DFT results

monoclinic Ba₂CaYTe₄ (space group P2/m) / r2SCAN+rVV10 / elastic constant (C46): 14.8 GPa
tetragonal AuGaAl (space group P4/nmm) / r²SCAN / elastic constant (C11): 141 GPa / elastic constant (C12): 67.3 GPa / elastic constant (C13): 90.2 GPa / elastic constant (C33): 132 GPa / elastic constant (C44): 36.1 GPa / elastic constant (C66): 21.6 GPa
InP2S6 (space group R3) / r2SCAN+rVV10 / elastic constant (C15): 2.4 GPa
monoclinic YCoFeO₅ (space group P2₁/c) / r2SCAN+U / elastic constant (C46): -0.6 GPa
triclinic C₁₂H₁₀ClNO₂Ru (space group P-1) / r2SCAN+rVV10 / elastic constant (C44): 12.1 GPa / elastic constant (C55): 6.5 GPa / elastic constant (C66): 6.9 GPa / elastic constant (C14): 0.1 GPa / elastic constant (C15): -1.3 GPa / elastic constant (C16): 0.4 GPa
rhombohedral Co₃NiSb₁₂ (space group R-3) / r²SCAN / elastic constant (C15): -0.1 GPa
monoclinic Ag₂In₂SiSe₆ (space group Cc) / r2SCAN+rVV10 and r2SCAN / elastic constant (C46): -3.6 GPa
triclinic V₃W₃Mo (space group P-1) / r²SCAN / elastic constant (C45): -4.5 GPa / elastic constant (C46): 18.3 GPa / elastic constant (C56): 1.5 GPa
BaMnFeAs2 (space group I-4m2) / r²SCAN / elastic constant (C11): 104 GPa / elastic constant (C12): 23.2 GPa / elastic constant (C13): 36.2 GPa / elastic constant (C33): 84.9 GPa / elastic constant (C44): 29.4 GPa / elastic constant (C66): 35.3 GPa
rhombohedral La₃BiTe₃ (space group R-3) / r2SCAN+rVV10 / elastic constant (C15): 0.8 GPa
SrH4P2O6 (space group P-1) / r2SCAN+rVV10 / elastic constant (C11): 58.0 GPa / elastic constant (C12): 26.1 GPa / elastic constant (C13): 26.9 GPa / elastic constant (C22): 99.3 GPa / elastic constant (C23): 22.5 GPa / elastic constant (C33): 40.9 GPa
Ag2Mn2Fe(PO4)3 (space group C2) / r2SCAN+U / elastic constant (C46): -2.1 GPa
HfZrZn2 (space group P4/mmm) / r²SCAN / elastic constant (C11): 157 GPa / elastic constant (C12): 102 GPa / elastic constant (C13): 101 GPa / elastic constant (C33): 159 GPa / elastic constant (C44): 85.2 GPa / elastic constant (C66): 83.7 GPa
BaAg2SiSe2S2 (space group C2) / r2SCAN+rVV10 / elastic constant (C46): -0.5 GPa
kiddcreekite (Cu₆SnWS₈) / r²SCAN / elastic constant (C11): 86.4 GPa / elastic constant (C12): 52.1 GPa / elastic constant (C44): 32.7 GPa
Ta6O13 (space group C2/m) / r²SCAN / elastic constant (C46): 3.8 GPa